Q: What does PBEsol give for Hf2NiP (space group P21/m, No. 11)?
A: The cell volume is 126.3 Å³ and the number of atoms in the cell is 8.

Task: estimate the LDA result for WZ gallium arsenide.
Answer: cell volume (4 atoms) 88.76 Å³ and volume per atom 22.19 Å³